Computed values

Crystal  Symmetry  Method  Result
RbBe2F5  C2  PET-MAD-S 1.6+D3(BJ) (machine-learned potential)  unit cell volume 216.7 Å³; number of formula units Z 2
CdMgPt4  P-6  DFT-PBEsol  unit cell volume (6 atoms) 93.81 Å³; volume per atom 15.64 Å³
AlMo  C2/m  DFT-r2SCAN  unit cell volume 182.5 Å³; number of formula units Z 6
Ta6Cd3Ag  Amm2  DFT-HSE06  unit cell volume 376.6 Å³; number of formula units Z 2
LaBiOSe2  P21/m  r2SCAN+rVV10  unit cell volume 249.0 Å³; number of atoms in the cell 10
YAlF6  Fm-3m  TM  unit cell volume 502.7 Å³; number of formula units Z 4; volume per atom 15.71 Å³
ZrIrSb  P-42m  HSE12s+SOC  unit cell volume (Z = 4) 255.1 Å³
LaAuO3  R-3c  DFT-HSE06  unit cell volume (hexagonal axes, Z = 6) 413.9 Å³; volume per atom 13.80 Å³